First-principles data

[r²SCAN] HgBeO2 (space group I-42d): distance to the next valence band = 0.14 eV
[r2SCAN+rVV10] CsK2Au3Bi2 (space group R-3m): distance to the next valence band = 0.22 eV
[r2SCAN+rVV10] C4H14N3O12S2Tb (space group P-1): distance to the next valence band = 0.00 eV
[r2SCAN+rVV10] BaYCuTe3 (space group Cmcm): distance to the next valence band = 0.01 eV
[r²SCAN] K3WN3 (space group Cmcm): distance to the next valence band = 0.00 eV
[r2SCAN+rVV10] In2ZrI6 (space group R-3): distance to the next valence band = 0.46 eV
[r²SCAN] LiRaLaTeO6 (space group F-43m): distance to the next valence band = 0.00 eV
[r²SCAN] Ca2NF (space group R-3m): distance to the next valence band = 0.00 eV